SrMgHf2O6 (R3) / PBE0 / volume of the conventional unit cell (hexagonal axes, Z = 3) 381.9 Å³
H3PO4 (P2_1/c) / RPBE (remark: it relaxed far from the starting structure) / volume of the unit cell 416.0 Å³ / number of atoms in the cell 32 / volume per atom 13.00 Å³
hexagonal NiSe / PBE / unit-cell volume 61.92 Å³ / number of formula units Z 2
MoSn3S5Se3 (Cm) / r2SCAN / conventional cell volume 591.8 Å³ / number of formula units Z 2
CeRhAs (Pnma) / PBE0 / volume of the conventional unit cell 255.7 Å³ / number of formula units Z 4 / volume per atom 21.31 Å³
RuRh3P3 (Pnma) / r2SCAN / cell volume V 388.9 Å³ / number of atoms in the cell 28
Ag2GeTe2Se (Imm2) / r2SCAN+rVV10 / unit-cell volume (Z = 2) 345.4 Å³ / volume per atom 28.78 Å³
Ti2NbMoSi8 (C222) / PET-OMat-S (machine-learned potential) / conventional cell volume 339.6 Å³ / number of atoms in the cell 24
Ca3MnIrO6 (R-3c) / PBE+U / volume of the unit cell (hexagonal axes, Z = 6) 830.9 Å³
Ba6Ag5Ga (Immm) / r2SCAN / unit cell volume (Z = 2) 817.4 Å³
C11b NbSi2 / LDA / conventional cell volume (Z = 2) 85.53 Å³
HfTi2C3 (P3m1) / r2SCAN / unit-cell volume 156.5 Å³ / number of atoms in the cell 12
SrEuRh4P4 (P4/mmm) / r2SCAN / cell volume V (Z = 1) 173.0 Å³
orthorhombic OsB2 (Pmmn) / RPBE / cell volume V 56.02 Å³ / number of formula units Z 2 / volume per atom 9.337 Å³
AlOCl (Pmmn) / r2SCAN+D3(BJ) / unit cell volume 87.76 Å³ / number of atoms in the cell 6 / volume per atom 14.63 Å³
Ta2W2Ir (I4/mmm) / vdW-DF3-opt2 / cell volume 163.3 Å³ / number of atoms in the cell 10 / volume per atom 16.33 Å³
TaVSi2Sb2 (P4mm) / PET-OMat-S (machine-learned potential) / volume of the unit cell (6 atoms) 105.2 Å³
HfTi2Nb3N6 (Pmm2) / r2SCAN / unit cell volume (12 atoms) 126.3 Å³
ScNaSe2 (R3m) / PBEsol / conventional cell volume (hexagonal axes) 299.3 Å³ / number of atoms in the cell 12
Cu2FCl (P4/mmm) / PET-OMAD-S (machine-learned potential) / volume of the unit cell (Z = 1) 54.06 Å³
InThF7 (C2) / HSE06 / unit-cell volume 269.5 Å³ / number of atoms in the cell 18 / volume per atom 14.97 Å³
Mg2Fe3In (R-3m) / LDA / volume of the unit cell (hexagonal axes) 266.3 Å³ / number of atoms in the cell 18
KB3C (Pnma) / r2SCAN / volume of the conventional unit cell 194.4 Å³ / number of atoms in the cell 20 / volume per atom 9.720 Å³
Rh6Al6Si2Ge (R-3) / HSE06 / unit cell volume (hexagonal axes, 45 atoms) 667.4 Å³
alpha-cristobalite SiO2 (P41212) / r2SCAN+rVV10 / unit cell volume (12 atoms) 161.6 Å³
BaNi2V2O8 (R-3) / r2SCAN+U / unit cell volume (hexagonal axes, Z = 3) 494.5 Å³ / volume per atom 12.68 Å³
ordered Hf0.5Ti0.5O2 (P-4m2) / r2SCAN / unit cell volume 62.25 Å³ / number of atoms in the cell 6
Cs2CuScBr6 (Fm-3m) / r2SCAN / unit-cell volume 1240 Å³ / number of formula units Z 4
ScFePd4Ga2 (P4/mmm) / r2SCAN / unit cell volume (Z = 1) 120.0 Å³ / volume per atom 15.00 Å³
AgPbOBr (P4/nmm) / rVV10 / conventional cell volume 214.8 Å³ / number of atoms in the cell 8
cubic spinel CdIn2O4 / r2SCAN+rVV10 / cell volume 771.7 Å³ / number of atoms in the cell 56
Ni3Ir2 (I4/mmm) / r2SCAN / cell volume 121.2 Å³ / number of atoms in the cell 10